compound, space group, system, method, remark, result, experiment
Zr3Mo3GeC5, R3m, -, anisotropic Eliashberg theory in r2SCAN, -, anisotropic Migdal–Eliashberg critical temperature Tc calculated with r²SCAN 23.9 K, -
GaSY2, Cmcm, -, r2SCAN meta-GGA, -, lightness in the CIE L*a*b* color space 70; CIELAB a* 0.00; color parameter b* 3; C*ab 3, -
PbxMn1−xS (x = 0.5), Fm-3m, randomly substituted solid solution, r2SCAN+rVV10, "The cell didn't keep the structure that is given, since its atoms lie 0.36 Å (rms) from their sites, so its values are those of a distorted form", average sphere-integrated spin moment magnitude per Mn atom 4.27 μ_B, -
BaCl6Ir, C2/c, -, r2SCAN+rVV10 shifted to the HSE06 gap, -, calculated absorption onset relative to the band gap 0.00 eV; optical absorption edge at 10 μm⁻¹ (direct transitions only) 1.27 eV; theoretical maximum power conversion efficiency of a 0.5 μm thick solar cell from direct absorption 30.4 %, -
AgAsNa2, Cmcm, -, r2SCAN + spin-orbit coupling, "The undoped crystal's own electrons and holes change the coefficient by 10 μV/K or more up to 10¹⁸ per cm³ at 900 K, and the second set's often at heavier doping and lower temperature too. Those values hang on the gap, and on giving electrons and holes the same relaxation time. r2SCAN usually makes a gap too narrow. HSE06 gives these bands a gap of 1.22 eV", "σaa/τ at zero doping and T = 600 K 0.00024 ×10¹⁸ per Ω m s; σaa/τ at zero doping and T = 900 K 0.012 ×10¹⁸ per Ω m s; σb/τ (undoped, 600 K) 0.00020 ×10¹⁸ per Ω m s; σb/τ (undoped, 900 K) 0.012 ×10¹⁸ per Ω m s; σcc/τ at zero doping and T = 600 K 0.0011 ×10¹⁸ per Ω m s; σcc/τ at zero doping and T = 900 K 0.055 ×10¹⁸ per Ω m s", -
BIr2Rh4Sc2, I4/mmm, -, r2SCAN meta-GGA, -, main component Vzz of the EFG tensor at Sc 0.82 ×10²¹ V/m²; EFG asymmetry parameter η at the Sc site 0.00; Sc quadrupolar coupling magnitude 4.35 MHz; highest NQR transition frequency for Sc 0.933 MHz; main component Vzz of the EFG tensor at Rh -3.99 ×10²¹ V/m²; EFG asymmetry parameter η at the Rh site 0.56, -
MnTa2O6, C2/m, on the lattice of MnV2O6, GGA-PBEsol, -, lowest Γ-point phonon frequency excluding acoustic modes (imaginary reported as negative) 84.28 cm-1, -
Cs2Cu2O6Pu, R-3m, -, r2SCAN meta-GGA, -, abs(m_spin) on Cu (SOC) 0.41 μ_B; abs(m_spin) on Pu (SOC) 1.55 μ_B; abs(m_spin) on O (SOC) 0.17 μ_B, -
Mg3Rh2Sr2, C2/m, -, r2SCAN meta-GGA, -, small-sphere absorption in water over the 400–700 nm range 26 μm²/μm³; small-sphere absorption in water over the 700–1350 nm range 7.1 μm²/μm³, -
Ag2Zn3Zr, P4/mmm, -, r2SCAN meta-GGA, -, ρ × λ (worst axis) 22.6 ×10⁻¹⁶ Ω m², -
Ge2O6SnZn, C2/c, -, r2SCAN meta-GGA, -, electron effective mass for density of states calculations 2.0 m_0; NC (300 K) 7.2e+19 cm^-3; energy separation between the two lowest conduction bands 0.77 eV; effective hole mass 3.1 m_0; valence band DOS mass 3.2 m_0; NV (300 K) 1.4e+20 cm^-3, -
InRbS2, C2/c, based on the r²SCAN-rVV10 crystal structure, "G0W0 from r2SCAN, plus r2SCAN's shift by spin-orbit coupling", -, calculated bandgap 3.93 eV, -
CFeRu2Zr, P4/mmm, -, r2SCAN meta-GGA, -, mean net atomic charge of Zr from Bader analysis 1.69 e; mean net atomic charge of Fe from Bader analysis 0.26 e; mean net atomic charge of Ru from Bader analysis -0.40 e; mean net atomic charge of C from Bader analysis -1.16 e, -
B20 ReSi, -, -, r2SCAN meta-GGA, -, crystal density 13.14 g/cc; energy relative to the most stable decomposition products 53 meV/atom; E_coh per atom 6.31 eV per atom; DOS(EF) 0.62 per eV per atom, density = 13.4 g/cm³ (FeSi type (B20))
VC10N2H8F3, I222, -, r2SCAN+rVV10, -, total magnetic moment per atom 0.00 Bohr magnetons per atom, -
S3SnZr, Pnma, "F substituting for S (F_S), Wyckoff position 4c at (0.17, 0.25, 0.49)", r2SCAN+rVV10 with HSE06 band edges, -, (1+/0) charge transition level above the VBM 1.50 eV; (1+/0) charge transition level below the CBM 0.02 eV, -
HO6OsSr2, P1, -, r2SCAN meta-GGA, -, me* at 2° from b 1.4 m_0; effective mass of electrons at an angle of 9° to the crystallographic c axis 5.1 m_0; mn* at 6° to the bc-plane normal 21 m_0, -
H3HoO3, P63/m, holes, HSE06 hybrid DFT, -, thermopower at 300 K for a doping level of 1e+18 cm⁻³ 526 μV K⁻¹; thermopower at 300 K for a doping level of 1e+19 cm⁻³ 329 μV K⁻¹; thermopower at 300 K for a doping level of 1e+20 cm⁻³ 150 μV K⁻¹; thermopower at 300 K for a doping level of 1e+21 cm⁻³ 57 μV K⁻¹, -
AuLaSc, P4/nmm, -, r2SCAN meta-GGA, -, nearest-neighbour Sc–Au distance 2.78 angstrom; nearest-neighbour La–Au distance 2.95 angstrom, -
NZr, P63/mmc, -, r2SCAN meta-GGA, -, lightness in the CIE L*a*b* color space 63; CIELAB a* 9; color parameter b* 4; C*ab 10, -
Ag6La2Zn, P-3m1, -, r2SCAN meta-GGA, -, mean net atomic charge of La from Bader analysis 1.51 e; mean net atomic charge of Ag from Bader analysis -0.49 e; mean net atomic charge of Zn from Bader analysis -0.09 e, -
AsTe2Ti2, R-3m, -, r2SCAN+rVV10, -, reflectance (λ = 450 nm) 48 %; reflectance (λ = 550 nm) 43 %; reflectance (λ = 633 nm) 44 %; reflectance (λ = 650 nm) 44 %, -
IrTi4Zn3, P4/mmm, 193Ir nuclear gamma resonance (NGR) spectrum, r2SCAN meta-GGA, -, isomeric shift of iridium referred to Ir metal 2.01 mm/s, -
CsF2NpSe, Cmcm, -, r2SCAN+rVV10, -, abs(m_spin) on Np (SOC) 3.11 μ_B; net spin magnetic moment including spin–orbit interaction 3.87 μB per formula unit, -